Calculated properties

DFT-r2SCAN run on Na2ZnSn4Ge (space group Cc), (111) slab (remark: perhaps lowered by a distortion) finished: γ_surf = 0.55 J m-2
DFT-r2SCAN run on KCa(CO3)F (space group P-6m2) finished: 2p-projected electron count per F site in the occupied bands = 5.8, occupied F 2p band centre relative to the VBM = -3.24 eV
DFT-r2SCAN run on Sr2Ru4Ge2AsP (space group Amm2), (100) in-plane biaxial strain of -2% finished: lowest Γ-point phonon frequency excluding acoustic modes (imaginary reported as negative) = 113.3 cm^-1
r²SCAN+rVV10 run on GdSI (space group Pmmn) finished: pressure derivative of the band gap = -211 meV/GPa, calculated derivative of the band gap with respect to ln V = 3.07 eV, calculated derivative of the smallest direct gap with respect to ln V = 2.56 eV, logarithmic derivative of the magnetic moment with respect to volume = 0.00, K = 14.5 GPa
r²SCAN+U run on Lu2NiO5 (space group Pnma) finished: ρ = 8.68 g cm⁻³, energy relative to competing phases = 149 meV/atom, DOS at the Fermi level = 0.26 per eV per atom
r²SCAN+rVV10 with HSE06 band edges run on ErAuSn (100) (F-43m)/BaZrO3 (100) (Pm-3m) interface (remark: 4f levels left out) finished: valence-band edge of ErAuSn above that of BaZrO3 = 4.35 eV, conduction-band edge of ErAuSn above that of BaZrO3 = -0.30 eV
HSE06+SOC run on LaGeS3 (space group P2_1/c), valence-band holes finished: 600 K Seebeck coefficient when doped to 1e+18 carriers per cubic centimeter = 608 μV K⁻¹, 600 K Seebeck coefficient when doped to 1e+19 carriers per cubic centimeter = 411 μV K⁻¹, 600 K Seebeck coefficient when doped to 1e+20 carriers per cubic centimeter = 221 μV K⁻¹, 600 K Seebeck coefficient when doped to 1e+21 carriers per cubic centimeter = 78 μV K⁻¹
PET-OMAD-S+D3(BJ) (machine-learned potential) run on 2H-YCuO2 finished: average volume per atom = 14.7 Å³ per atom
r²SCAN+U run on CoMnGaO4 (space group P4_122) finished: formation energy = -1.83 eV atom⁻¹
DFT-r2SCAN run on Ca3MgSn12 (space group P4/mmm) finished: N(EF) with SOC = 0.33 per eV per atom
DFT-r2SCAN run on SrCoRuO5 (space group C2/c) finished: formation energy = -1.74 eV atom⁻¹
DFT-r2SCAN run on Ca4Zr3W4C8 (space group C2/m) (remark: the magnetic order is undecided) finished: maximum atomic magnetic moment μ_max = 0.13 μ_B, magnetic polarization J = 0.09 T, magnitude of the spin polarisation P at the Fermi energy = 10 %